DFT results

TaV (space group #221) by LAK (remark: doubtful: it includes the strain energy of another functional's geometry) → ΔE_mix vs. Im-3m V and Im-3m Ta 19.57 meV per atom
ordered InTe0.5Se0.5 (space group #160), nanosheet, 1 layer by PBE+D3(BJ) → energy of cleavage 0.3 J/m^2
cubic aluminum phosphide, +1% biaxial strain in the (110) plane by GW (G0W0@PBE) → theoretical bandgap 2.3 eV [experimental value: unstrained AlP (F-43m): band gap = 2.45 eV (300 K)]
NaAg3S2 (space group Fd-3m) by r²SCAN → magnetic moment 0.0 μ_B/atom
Al3PS3 (space group #25) by r²SCAN → electron effective mass 0.40 m₀
KIrCdH6 (space group #216) by HSE06 → theoretical bandgap 4.6 eV
Lu2BiInO6 (space group #146) by r²SCAN+U → volumetric mass density 9.13 g/cc, decomposition energy ΔEd (compound minus competing phases) 63 meV per atom
zinc blende cadmium selenide (space group #216) by HSE06 → theoretical min. direct gap 1.239 eV [experimental value: band gap = 1.67 eV (zincblende)]
NaMn2As2 (space group #129) by r²SCAN → volumetric mass density 3.91 g/cc, decomposition energy ΔEd (compound minus competing phases) 126 meV per atom, cohesion energy 3.12 eV atom⁻¹, D(EF) 0.70 per eV per atom
LiCaFeAs2 (space group P21/c) by r²SCAN → magnetic moment 0.0 μ_B/atom
Pb2TiSnO6 (space group #38) by PBE → reciprocal of the direction-averaged inverse hole effective mass 0.626 m₀
CaAl2Se4 (space group #66) by r²SCAN → theoretical minimum direct band gap 3.67 eV
Li2BaSnSe4 (space group #121) by G0W0 with spin-orbit coupling → theoretical bandgap 3.3 eV [experimental value: band gap = 2.18 eV (tetragonal)]
K2MoO4(CO2) (space group C2) by PBEsol → formation energy from the elements -1.9 eV atom⁻¹
LiCr2F6 (space group #15) by r²SCAN → theoretical bandgap 0.6 eV
CdUO4 (space group R-3m) by r²SCAN → volumetric mass density 9.12 g/cc, decomposition energy ΔEd (compound minus competing phases) 17 meV per atom, cohesion energy 5.62 eV atom⁻¹
LaZr2S4 (space group P2/m) by r²SCAN → volumetric mass density 4.66 g/cc, decomposition energy ΔEd (compound minus competing phases) 85 meV per atom, cohesion energy 5.90 eV atom⁻¹, D(EF) 0.53 per eV per atom
zinc blende beryllium selenide by AM05 → reciprocal of the direction-averaged inverse hole effective mass 0.355 m₀
crystal of MoTe2 grown at anion share 0.7 and a temperature of 700 °C, with niobium doping of 10^19.8 per cm³ by r²SCAN → log10 of the hole concentration in cm⁻³ 19.80, acceptor ionisation energy 0.0649 eV, supersaturation Δμ -0.395 eV
ordered NaBr0.75Cl0.25 (space group #221) by PBE → reciprocal of the direction-averaged inverse hole effective mass 1.034 m₀
chalcopyrite magnesium silicon arsenide by r²SCAN → volumetric mass density 3.59 g/cc, decomposition energy ΔEd (compound minus competing phases) -21 meV per atom, cohesion energy 3.45 eV atom⁻¹
AgPd3O3 (space group #25) by PBEsol with the coupling to phonons → Sommerfeld coefficient 14.31 mJ/(mol K²)
K2NiF4-type Sr2CoO4 by r²SCAN+rVV10 (remark: the magnetic order is undecided) → maximum local moment m_max 1.68 μ_B, Js 0.27 T, modulus of the electron spin polarization P(EF) 66 %, energetic preference for ferromagnetism over the lowest-lying alternative ordering 1 meV per magnetic atom
ZnP2N4 (space group I-42d) by r²SCAN → formation energy from the elements -0.4 eV atom⁻¹
Li2VWO6 (space group #1) by r²SCAN → magnetic moment 0.0 μ_B/atom
hydrogen chloride phase III by CCSD(T) on pairs of molecules (with Hartree-Fock, MP2 and D4 for the rest) → E_latt from CCSD(T) 23.2 kJ mol⁻¹
ordered GaTe0.25Se0.75 (space group #156), +1.5% uniaxial strain along [1-100], other dimensions held by PBE+D3(BJ) → electron effective mass 0.08 m₀
ScRhPd4H4 (space group #65) by r²SCAN → volumetric mass density 9.41 g/cc, decomposition energy ΔEd (compound minus competing phases) 25 meV per atom, cohesion energy 3.89 eV atom⁻¹, D(EF) 0.22 per eV per atom
NaMnCrCl6 (space group #146) by PBE → maximum local moment m_max 4.32 μ_B, Js 0.10 T, energetic preference for ferromagnetism over the lowest-lying alternative ordering -7 meV per magnetic atom
ZnAl2Se2Te2 (space group C2) by r²SCAN → theoretical bandgap 1.9 eV
ordered In0.5Ga0.5Se (space group #12), nanosheet, 2 layers by PET-OMat-S+D3(BJ) (machine-learned potential) → energy of cleavage 0.4 J/m^2
BeICl (space group #15) by r²SCAN+rVV10 → formation energy from the elements -1.2 eV atom⁻¹